SnCs₂I₆ (Fm3̄m) by LAK => unit cell volume 1668 Å³, number of atoms in the cell 36, volume per atom 46.34 Å³
Al₃As₂P (Cmc2₁) by GGA-PBE => unit cell volume (Z = 4) 541.7 Å³, volume per atom 22.57 Å³
AgPdRhTi (Pmmm) by PET-MAD-S 1.6 (machine-learned potential) => unit cell volume (Z = 1) 60.47 Å³
Al₃InP₂As₂ (Pmm2) by PET-OMAD-S (machine-learned potential) => unit cell volume (8 atoms) 182.4 Å³
U4PuO10 (R-3m) by r2SCAN+U => unit cell volume (hexagonal axes) 612.0 Å³, number of formula units Z 3
Fe₃SrO₄ (Pm3̄n) by r2SCAN+U => unit cell volume 198.9 Å³, number of atoms in the cell 16, volume per atom 12.43 Å³
La2Os2Be2I (I4/mmm) by r2SCAN+rVV10 => unit cell volume 316.7 Å³, number of atoms in the cell 14
SnGeTe₂ (Cm) by r2SCANh => unit cell volume 244.8 Å³, number of formula units Z 2
SnAlGaInAu₂ (P4̄m2) by r²SCAN => unit cell volume (6 atoms) 127.7 Å³, volume per atom 21.28 Å³
Ga₂La (P6/mmm) by vdW-DF2 => unit cell volume (Z = 1) 79.06 Å³
In₃Se (R3̄m) by GGA-PBEsol => unit cell volume (hexagonal axes) 311.3 Å³, number of atoms in the cell 12
T2-Al₂MgC₂ by GGA-PBEsol => unit cell volume (Z = 1) 56.95 Å³
C₅H₁₁NO₂ (P2₁/c) by r2SCAN+rVV10 => unit cell volume (Z = 4) 615.6 Å³
GeInSbS₄ (I4̄m2) by DFT-LDA => unit cell volume 299.4 Å³, number of atoms in the cell 14, volume per atom 21.39 Å³
cherepanovite (RhAs) by r2SCAN+rVV10 => unit cell volume 123.6 Å³, number of formula units Z 4, volume per atom 15.45 Å³
CsSrGaCl6 (P312) by GGA-PBEsol => unit cell volume 308.5 Å³, number of formula units Z 1
Cd₃MgO₄ (P4̄3m) by MACE-MPA-0+D3(BJ) (machine-learned potential) => unit cell volume 122.3 Å³, number of atoms in the cell 8, volume per atom 15.29 Å³
NbP2 (C2/m) by rev-vdW-DF2 => unit cell volume 193.5 Å³, number of atoms in the cell 12, volume per atom 16.13 Å³
ThSi2-type YSi₂ by GGA-PBEsol => unit cell volume (Z = 4) 224.0 Å³
Cd₂Zn₂SSe₂Te (Amm2) by GGA-PBEsol => unit cell volume 409.0 Å³, number of formula units Z 2
In4Ga3BN8 (Pm) by PET-OMat-S (machine-learned potential) => unit cell volume 208.2 Å³, number of atoms in the cell 16
Y2Ni6Ga (C2/m) by r²SCAN => unit cell volume (18 atoms) 259.7 Å³
ZnScY₂ (P4mm) by HSE => unit cell volume 105.8 Å³, number of atoms in the cell 4
CaF2-type Al₂Pt by r²SCAN => unit cell volume 205.5 Å³, number of atoms in the cell 12, volume per atom 17.12 Å³
CoTm₂Ge₂ (C2/m) by GGA-PBE => unit cell volume 382.4 Å³, number of formula units Z 4
C₅H₄Cl₂N₂O (Pna2₁) by r2SCAN+rVV10 => unit cell volume 666.4 Å³, number of atoms in the cell 56
GaAlAg₂Te₄ (Pc) by PET-OMat-S (machine-learned potential) => unit cell volume 512.0 Å³, number of atoms in the cell 16, volume per atom 32.00 Å³
Ti3Al3Si2C4 (P-3m1) by HSE => unit cell volume (12 atoms) 141.7 Å³
Y₄Lu₆Te₁₅ (C2/m) by r2SCAN+D4 => unit cell volume (50 atoms) 1700 Å³
ZnMgO₂ (R3m) by DFT-LDA => unit cell volume (hexagonal axes) 138.5 Å³, number of atoms in the cell 12
rock salt PbTe by PET-OMAD-S (machine-learned potential) => unit cell volume 267.2 Å³, number of formula units Z 4, volume per atom 33.40 Å³
CaMn2P2 (P-3m1) by DFT-LDA => unit cell volume (5 atoms) 78.52 Å³